At the SevenNet-l3i5 (machine-learned potential) level, TlInSSe (space group R3m) shows a cell volume (hexagonal axes) of 316.2 Å³ and a number of formula units Z of 3.

At the PET-OMat-S+D3(BJ) (machine-learned potential) level, trigonal Ga2TeSe (space group No. 164) shows a volume of the unit cell of 218.2 Å³ and a number of formula units Z of 2.

At the DFT-PBEsol level, monoclinic In4Ga2SbAs5 (space group No. 5) shows a unit-cell volume of 655.8 Å³ and a number of formula units Z of 2.

According to r2SCAN+rVV10, rhombohedral Tl2ReTcSe4 (space group No. 148) has a volume of the unit cell (hexagonal axes, Z = 18) of 3616 Å³.

At the DFT-PBE level, orthorhombic Au2SnSe3 (space group No. 44) shows a conventional cell volume (12 atoms) of 349.0 Å³.

According to DFT-PBEsol, hexagonal Li2AuAs (space group No. 194) has a volume of the unit cell (8 atoms) of 132.3 Å³ and a volume per atom of 16.53 Å³.

At the r2SCAN+rVV10 level, monoclinic SrBiO2I (space group No. 12) shows a unit cell volume of 455.4 Å³, a number of formula units Z of 4 and a volume per atom of 22.77 Å³.

At the r2SCAN+rVV10 level, hexagonal CsTi3Bi5 (space group No. 191) shows a volume of the unit cell (9 atoms) of 273.1 Å³ and a volume per atom of 30.34 Å³.

At the PET-OMat-S (machine-learned potential) level, trigonal Nb3VC2 (space group No. 156) shows a unit cell volume of 80.87 Å³ and a number of formula units Z of 1.

According to DFT (r2SCAN), rock-salt yttrium monoxide has a unit cell volume (Z = 4) of 110.3 Å³ and a volume per atom of 13.79 Å³.

At the DFT (r2SCAN) level, tetragonal CuInSnSe4 (space group No. 82) shows a cell volume V of 379.0 Å³, a number of formula units Z of 2 and a volume per atom of 27.07 Å³.

According to vdW-DF3-opt2, orthorhombic potassium niobate (space group No. 38) has a unit cell volume of 130.0 Å³ and a number of formula units Z of 2.

At the DFT (r2SCAN) level, monoclinic KAuH2F8 (space group No. 12) shows a unit cell volume of 345.8 Å³, a number of atoms in the cell of 24 and a volume per atom of 14.41 Å³.

At the MS2 level, rock-salt tin telluride shows a cell volume of 246.4 Å³ and a number of formula units Z of 4.

At the r2SCAN+SOC level, BaPtSn3 (space group I4mm) shows a cell volume V (10 atoms) of 270.7 Å³.

At the TM level, trigonal In4NAs3 (space group No. 156) shows a unit cell volume (8 atoms) of 197.5 Å³.

At the MACE-MPA-0 (machine-learned potential) level, monoclinic CoInPd4 (space group No. 6) shows a cell volume V of 94.04 Å³ and a number of atoms in the cell of 6.

At the DFT (r2SCAN) level, orthorhombic V2Ru (space group No. 63) shows a unit cell volume (12 atoms) of 159.0 Å³ and a volume per atom of 13.25 Å³.

According to LAK, tetragonal HfTaNbC3 (space group No. 107) has a volume of the conventional unit cell (12 atoms) of 142.2 Å³.

According to PET-MAD-S 1.6 (machine-learned potential), monoclinic Sn4SeS3 (space group No. 6) has a cell volume V of 206.7 Å³, a number of formula units Z of 1 and a volume per atom of 25.84 Å³.

At the BEEF-vdW level, hexagonal Pt4Sn5 (space group No. 194) shows a cell volume (18 atoms) of 400.0 Å³ and a volume per atom of 22.22 Å³.

According to DFT (LDA), ferruccite (NaBF4) (space group Cmcm) has a cell volume V (Z = 4) of 263.5 Å³.

At the r2SCAN+D3(BJ) level, In2Al5P3Bi4 (space group R3m) shows a volume of the conventional unit cell (hexagonal axes, 42 atoms) of 1174 Å³ and a volume per atom of 27.95 Å³.

At the DFT (r2SCAN) level, tetragonal MgBeSi2As4 (space group No. 121) shows a cell volume of 336.0 Å³ and a number of formula units Z of 2.